Simulation summary

Q: What does r2SCAN give for Sn in R-3?
A: The cell volume (hexagonal axes, 24 atoms) is 754.5 Å³ and the volume per atom is 31.44 Å³.

Q: What does r2SCAN+rVV10 give for Zn2Ba2I in P63/mmc?
A: The conventional cell volume is 344.3 Å³ and the number of formula units Z is 2.

Task: estimate the r2SCAN result for Mg4Ag11Be in Amm2.
Answer: unit cell volume (32 atoms) 542.7 Å³

Task: estimate the PBE result for L12 MgAg3 in Pm-3m.
Answer: cell volume (4 atoms) 71.93 Å³

Q: What does WC give for PbBa3O4 in Amm2?
A: The unit-cell volume is 324.6 Å³ and the number of atoms in the cell is 16.

Task: estimate the r2SCAN result for ScTaC2 in Fd-3m.
Answer: unit cell volume 748.2 Å³ and number of formula units Z 16

Task: estimate the r2SCAN result for Co2FeLu3C3 in P42/mmc.
Answer: unit cell volume 259.9 Å³, number of formula units Z 2 and volume per atom 14.44 Å³

Task: estimate the PBE result for SrTiSi2 in Pmc21.
Answer: unit cell volume (Z = 2) 180.8 Å³ and volume per atom 22.60 Å³

Q: What does N12 give for CdPd6Sb in P4/mmm?
A: The unit cell volume (Z = 1) is 126.7 Å³.

Q: What does OFR2 give for Al2Ag2SSe3 in C2?
A: The unit cell volume is 370.3 Å³ and the number of formula units Z is 2.

Q: What does HSEsol give for RhNb in Pmma?
A: The volume of the unit cell is 181.2 Å³ and the number of atoms in the cell is 12.

Task: estimate the PET-MAD-S 1.6 (machine-learned potential) result for rock-salt VC in Fm-3m.
Answer: cell volume (Z = 4) 71.19 Å³ and volume per atom 8.898 Å³

Q: What does r2SCAN+rVV10 give for InNaTe2 in R-3m?
A: The unit cell volume (hexagonal axes) is 356.9 Å³ and the number of formula units Z is 3.

Q: What does PBE give for Zn2MgTe3 in P3m1?
A: The volume of the unit cell (Z = 2) is 374.2 Å³.

Q: What does r2SCAN+U give for VFeSi2O6 in Pbcn?
A: The conventional cell volume is 451.2 Å³ and the number of formula units Z is 4.

Q: What does PET-MAD-S 1.6 (machine-learned potential) give for Hg2SSe in P-4m2?
A: The conventional cell volume is 111.7 Å³ and the number of formula units Z is 1.